Simulation summary

1. Fe2SnPb in Imm2: HSE06 (remark: another spin order may be lower) magnetic moment 5.72 μB/formula unit
2. neodymium tritelluride in Cmcm, #63: r2SCAN+SOC (remark: other calculations of this phase find no net moment) total magnetic moment 3.00 μB/formula unit
3. Au5BO4 in P1, #1: r²SCAN total spin moment per formula unit 0.00 μB
4. Fe-Co-Pd-Cu compound FeCoPdCu in Pmmm, #47: vdW-DF-cx (remark: another spin order may be lower) magnetic moment per formula unit 4.89 μB
5. chromium silicon telluride in R-3, #148: r2SCAN+rVV10 magnetic moment 3.0 μB/formula unit
6. Zr-Ni compound ZrNi7 in P-6m2, #187: r²SCAN (remark: another spin order may be lower) total magnetic moment 2.36 μB/formula unit
7. Co-Pt-Pd compound CoPtPd2 in I-4m2, #119: HSE06 (remark: another spin order may be lower) net moment 3.19 μB/formula unit
8. Ca3GeSe2S2 in P31: r2SCAN+rVV10 total magnetic moment 0.00 μB per formula unit
9. indium aluminum nitride In2AlN2 in I-4m2, #119: r²SCAN magnetic moment 0.00 μB/formula unit
10. double perovskite barium indium tantalate: HSE06 magnetic moment per formula unit 0.00 μB
11. Ca-Au-Bi compound Ca2AuBi in P21/m, #11: PBE net moment per formula unit 0.00 μB
12. cerium thorium oxide CeThO4 in P4/mmm, #123: r2SCAN+D4 net magnetic moment per f.u. 0.00 μB